Compound	Symmetry	Theory	Volume [Å³/atom]
Rb2K2O(O2)	Pmmm	r2SCAN+rVV10	22